DFT results

| Crystal | Symmetry | Functional | CIELAB lightness L* | Colour parameter a* | b* coordinate in CIELAB colour space | Chroma C* |
|---|---|---|---|---|---|---|
| AuGaLa6 | I4/mmm, tetragonal | r2SCAN | 87 | -2 | 2 | 3 |